{"formula": "FeF2", "sg": "P4_2/mnm, no. 136", "xc": "WC", "volume of the unit cell (Z = 2) [Å³]": 71.25}
{"formula": "orthorhombic Mo2C", "xc": "rVV10", "volume of the unit cell [Å³]": 153.5, "number of formula units Z": 4, "volume per atom [Å³]": 12.79}
{"formula": "ScHfMoReC4", "sg": "P3m1", "xc": "r²SCAN", "volume of the unit cell (Z = 1) [Å³]": 87.92, "volume per atom [Å³]": 10.99}
{"formula": "Sb2OS2", "sg": "Pmmn, no. 59", "xc": "r2SCAN+D4", "volume of the unit cell [Å³]": 242.4, "number of formula units Z": 2, "volume per atom [Å³]": 24.24}
{"formula": "PdOsSc2", "sg": "P4/mmm, no. 123", "xc": "HSE06", "volume of the unit cell (4 atoms) [Å³]": 68.46}
{"formula": "Ga4CN2O", "sg": "I-42m, no. 121", "xc": "r2SCAN+D4", "volume of the unit cell [Å³]": 186.2, "number of formula units Z": 2, "volume per atom [Å³]": 11.64}
{"formula": "CuW3", "sg": "Pm-3m, no. 221", "xc": "PBEsol", "volume of the unit cell [Å³]": 58.45, "number of atoms in the cell": 4}
{"formula": "K4(CO3)(O2)", "sg": "P21/m", "xc": "PBEsol", "volume of the unit cell (Z = 2) [Å³]": 374.8}
{"formula": "Nb2H", "sg": "C222", "xc": "LDA", "volume of the unit cell [Å³]": 74.79, "number of formula units Z": 2}
{"formula": "Fe2SiGe", "sg": "P4/mmm, no. 123", "xc": "rVV10", "volume of the unit cell [Å³]": 46.33, "number of formula units Z": 1}
{"formula": "ordered BaIn2.5Al1.5", "sg": "P-4m2, no. 115", "xc": "PET-OMAD-S (machine-learned potential)", "volume of the unit cell (10 atoms) [Å³]": 266.8}
{"formula": "A15 GaV3", "xc": "PBE", "volume of the unit cell (Z = 2) [Å³]": 110.5}
{"formula": "Sc2Te", "sg": "P4/nmm", "xc": "HSE03", "remark": "doubtful: it relaxed to a cell whose proportions differ from the given one's by over 8%", "volume of the unit cell (6 atoms) [Å³]": 159.4}
{"formula": "Pd3SrH", "sg": "P4mm, no. 99", "xc": "r²SCAN", "volume of the unit cell [Å³]": 76.10, "number of formula units Z": 1, "volume per atom [Å³]": 15.22}
{"formula": "NbNaS3", "sg": "Pna2_1, no. 33", "xc": "r2SCAN+rVV10", "volume of the unit cell [Å³]": 408.6, "number of formula units Z": 4}
{"formula": "cubic perovskite RuCaO3", "xc": "MACE-MPA-0 (machine-learned potential)", "volume of the unit cell (Z = 1) [Å³]": 60.95, "volume per atom [Å³]": 12.19}
{"formula": "AgCsC2", "sg": "P4/mmm, no. 123", "xc": "rMS-RPBEl", "volume of the unit cell [Å³]": 134.0, "number of atoms in the cell": 4, "volume per atom [Å³]": 33.49}
{"formula": "HfZr2N3", "sg": "I4/mmm", "xc": "LDA", "volume of the unit cell (Z = 2) [Å³]": 137.4}
{"formula": "SnBrF", "sg": "Pnma, no. 62", "xc": "r2SCAN+rVV10", "volume of the unit cell (Z = 4) [Å³]": 276.2}
{"formula": "LaSrGe3", "sg": "I-42d, no. 122", "xc": "r²SCAN", "volume of the unit cell (Z = 8) [Å³]": 1091, "volume per atom [Å³]": 27.28}
{"formula": "ZrOTe", "sg": "P4/nmm, no. 129", "xc": "r²SCAN", "volume of the unit cell [Å³]": 124.1, "number of atoms in the cell": 6}
{"formula": "NiMoGe2", "sg": "P4mm, no. 99", "xc": "PET-OMat-S (machine-learned potential)", "volume of the unit cell (Z = 1) [Å³]": 63.13}
{"formula": "Au5K", "sg": "P6/mmm, no. 191", "xc": "PBE", "volume of the unit cell (6 atoms) [Å³]": 132.4}
{"formula": "Cs2SiOSe2", "sg": "C2/m, no. 12", "xc": "r2SCAN+rVV10", "volume of the unit cell [Å³]": 782.4, "number of formula units Z": 4, "volume per atom [Å³]": 32.60}